Computed values

## monoclinic Ca8PtAg2 (space group C2/m, no. 12)
DFT (r2SCAN) results
interband ε2 (3 eV): 3.3
interband ε2 (5 eV): 3.5

## Sb16S3 (space group R-3m)
r²SCAN+rVV10 results
interband ε2 (3 eV): 19
interband ε2 (5 eV): 5.5

## tetragonal CaRh2GaSi (space group P4/nmm, no. 129)
DFT (r2SCAN) results
interband ε2 (0.5 eV): 39
interband ε2 (0.75 eV): 68
interband ε2 (1 eV): 45
interband ε2 (1.25 eV): 30
interband ε2 (1.5 eV): 23
interband ε2 (2 eV): 14

## rhombohedral Ca4TiTa3N8 (space group R-3m, no. 166)
DFT (r2SCAN) results
interband ε2 (0.5 eV): 1.3
interband ε2 (0.75 eV): 0.56
interband ε2 (1 eV): 0.65
interband ε2 (1.25 eV): 0.88
interband ε2 (1.5 eV): 1.2
interband ε2 (2 eV): 3.7

## monoclinic Sn3SeS3 (space group P21/m, no. 11)
r²SCAN+rVV10 results
interband ε2 (3 eV): 10
interband ε2 (5 eV): 10

## trigonal ZnPt2Se3 (space group P-3m1, no. 164)
DFT (r2SCAN) results
interband ε2 (3 eV): 16
interband ε2 (5 eV): 8.1

## YNi4Ge (space group Cmmm)
DFT (r2SCAN) results
interband ε2 (3 eV): 8.9
interband ε2 (5 eV): 6.1

## tetragonal WFeRh2 (space group I4/mmm, no. 139)
DFT (r2SCAN) results
interband ε2 (3 eV): 28
interband ε2 (5 eV): 9.9

## orthorhombic Pd6Au5Bi (space group Immm, no. 71)
DFT (r2SCAN) results
interband ε2 (3 eV): 11
interband ε2 (5 eV): 6.0

## monoclinic Zr4Ni2In5 (space group P2/m, no. 10)
DFT (r2SCAN) results
interband ε2 (3 eV): 17
interband ε2 (5 eV): 11

## monoclinic Sc5ZrP6 (space group C2/m, no. 12)
DFT (r2SCAN) results
interband ε2 (0.5 eV): 1.5
interband ε2 (0.75 eV): 3.9
interband ε2 (1 eV): 7.7
interband ε2 (1.25 eV): 9.7
interband ε2 (1.5 eV): 9.8
interband ε2 (2 eV): 13

## orthorhombic ZrZn (space group Pnma, no. 62)
DFT (r2SCAN) results
interband ε2 (3 eV): 12
interband ε2 (5 eV): 6.3

## cubic NpMn2 (space group Fd-3m, no. 227)
DFT (r2SCAN) results
interband ε2 (0.5 eV): 56
interband ε2 (0.75 eV): 51
interband ε2 (1 eV): 46
interband ε2 (1.25 eV): 56
interband ε2 (1.5 eV): 52
interband ε2 (2 eV): 29

## orthorhombic Nb2V3B6 (space group Cmmm, no. 65)
DFT (r2SCAN) results
interband ε2 (3 eV): 16
interband ε2 (5 eV): 11

## VCrCo2 (space group P4/mmm)
DFT (r2SCAN) results
interband ε2 (3 eV): 23
interband ε2 (5 eV): 8.5

## Mg6Rh5Sn (space group Immm)
DFT (r2SCAN) results
interband ε2 (3 eV): 8.0
interband ε2 (5 eV): 5.9